First-principles data

bcc Co | r2SCAN | net spin moment 1.9 μB/atom [experiment: saturation moment per atom 1.41 μB (bcc)]
CoLa2O5 (P1) | r²SCAN+U | bulk-to-shear modulus ratio 2.17 | speed of longitudinal sound waves 5.13 km/s | transverse speed of sound 2.74 km/s | average speed of sound 3.06 km/s | TD 367 K | minimum lattice contribution to the thermal conductivity 0.96 W/(m·K)
Ag2GeTe4Tl2 (Fmm2) | HSE06 | computed energy gap 0.7 eV
AgCuY4 (P4/mmm) | r2SCAN | average QTAIM atomic volume of Y 23.1 Å³ | average QTAIM atomic volume of Cu 28.9 Å³ | average QTAIM atomic volume of Ag 32.1 Å³
BaIrCuGa (R3m) | r2SCAN | reflectance at a wavelength of 450 nm 50 % | reflectance at a wavelength of 550 nm 51 % | reflectance at a wavelength of 633 nm 55 % | reflectance at a wavelength of 650 nm 55 %
CaN2Zr (R-3m), (0001) plane strained biaxially by +0.5% | HSE06 | computed energy gap 1.4 eV
a-O0.6667Hf0.3333, cobalt at an interstitial site, arithmetic mean over sites | HSE06 (remark: this method failed its lab check; a learned potential made the glass) | (2+/3+) triple donor level above the valence band 1.10 eV | (2+/3+) triple donor level below the conduction band 4.55 eV | (+/2+) double donor level above the valence band 3.43 eV | (+/2+) double donor level below the conduction band 2.22 eV
C4H9NO4Se (Pc), at 1.5 gigapascals | LDA (remark: doubtful) | electron band mass 3.30 m_e
NaBrO2·3H2O (P-1) | r²SCAN+rVV10 | mean onsite force constant of the sodium atoms 65 N/m | mean onsite force constant of the hydrogen atoms 260 N/m | mean onsite force constant of the bromine atoms 309 N/m | mean onsite force constant of the oxygen atoms 396 N/m
C15H8Cl4N2O (P-1) | r²SCAN+rVV10 shifted to the HSE06 gap | long-wavelength limit of the optical refractive index n∞ 1.90 | high-frequency relative permittivity 3.63 | n(589 nm) 1.99 | Δn (long-wavelength limit) 0.331 | double refraction for 589 nm light 0.442 | Vd 12
alpha-PbO2-type F2Mg(001) slab, top layer F, then Mg | r2SCAN | height of occupied surface states above the valence-band maximum (VBM) 0.91 eV | lowest empty surface level below the bottom of the conduction band 0.31 eV | isotropic part of the surface stress tensor (positive for tension) 0.7 N/m
Ag5Cl8K (P-1) | r²SCAN+rVV10 shifted to the HSE06 gap | long-wavelength limit of the optical refractive index n∞ 4.14 | high-frequency relative permittivity 17.1 | n(589 nm) 1.21 | Δn (long-wavelength limit) 2.568 | double refraction for 589 nm light 1.345 | absorption threshold for vertical transitions at α = 1 μm⁻¹ 0.61 eV
Fm-3m Pb(111) grown on P63/mmc Mg(0001) | r²SCAN+rVV10 | interfacial work of separation 1.07 J/m^2 | closest atomic contact across the interface 3.05 Å | contact potential difference V_CPD -0.199 eV
double perovskite CoIrLa2O6 | r²SCAN+U | bulk-to-shear modulus ratio 3.94 | speed of longitudinal sound waves 5.26 km/s | transverse speed of sound 2.29 km/s | average speed of sound 2.59 km/s | TD 331 K | minimum lattice contribution to the thermal conductivity 1.0 W/(m·K)
GaO4V (C2/m), vanadium vacancy | r²SCAN with HSE06 band edges | number of unpaired electrons in the -4 charge state 1 | number of unpaired electrons in the -5 charge state 0.00
CuFSSr (P4/nmm), sulfur-on-fluorine antisite | r²SCAN with HSE06 band edges (remark: further charges may be stable) | number of unpaired electrons in the 0 charge state 1 | number of unpaired electrons in the -1 charge state 0.00